Simulation summary

With HSE06, we obtain for FeTaNbO6 (space group P42nm) a calculated energy band gap of 2.1 eV.
With r2SCAN, we obtain for Ti4GaAsN2 (space group P-6m2) (remark: metallic, and in good metals electrons carry most of the heat) a ratio of bulk to shear moduli (K/G) of 1.55, a longitudinal sound velocity v_L of 7.42 km s⁻¹, a speed of sound (transverse waves) of 4.37 km s⁻¹, an average sound speed v_avg of 4.84 km s⁻¹, a θ_Debye of 615 K and a minimum lattice thermal conductivity κ_min of 1.6 W/m-K.